First-principles data

r2SCAN+rVV10 run on BiNbSe4 (No. 143) finished: unit cell volume (Z = 12) = 1907 Å³, volume per atom = 26.48 Å³
rev-vdW-DF2 run on HfTiSe4 (C2/m) finished: unit cell volume = 278.2 Å³, number of formula units Z = 2
CHGNet 0.3.0+D3(BJ) (machine-learned potential) run on β-CuCNS (No. 186) finished: unit cell volume = 132.4 Å³, number of formula units Z = 2, volume per atom = 16.56 Å³
DFT-PBEsol run on LaAlO (No. 129) finished: unit cell volume (Z = 2) = 131.2 Å³
DFT-r2SCAN run on La3Ta2N6 (No. 139) finished: unit cell volume = 334.2 Å³, number of atoms in the cell = 22, volume per atom = 15.19 Å³
DFT-PBEsol run on Ba3Sn2Te7 (No. 139) finished: unit cell volume = 868.9 Å³, number of atoms in the cell = 24
MS1 run on ScPdGa5 (No. 123) finished: unit cell volume (7 atoms) = 120.7 Å³
r2SCAN+rVV10 run on Li2AuI3 (No. 111) finished: unit cell volume = 780.7 Å³, number of formula units Z = 4
r2SCAN+U run on nickel metaborate (No. 15) finished: unit cell volume = 214.8 Å³, number of atoms in the cell = 28
DFT (LDA) run on orthorhombic Ag8SiS6 (remark: it relaxed far from the starting structure) finished: unit cell volume (60 atoms) = 1088 Å³
DFT-r2SCAN run on Sc2MgC (No. 194) finished: unit cell volume (16 atoms) = 311.0 Å³
r2SCAN+rVV10 run on UTiNb2O10 (No. 70) finished: unit cell volume = 1499 Å³, number of atoms in the cell = 112, volume per atom = 13.38 Å³
DFT-HSE06 run on BaPt4Ga (No. 216) finished: unit cell volume = 459.9 Å³, number of atoms in the cell = 24, volume per atom = 19.16 Å³
OFR2 run on ZrIn2Ga (No. 139) finished: unit cell volume (Z = 2) = 161.5 Å³
DFT-PBEsol run on BaScAl (No. 129) finished: unit cell volume (Z = 2) = 189.4 Å³
DFT-r2SCAN run on AuMnO2 (R-3m) finished: unit cell volume (hexagonal axes, Z = 3) = 149.8 Å³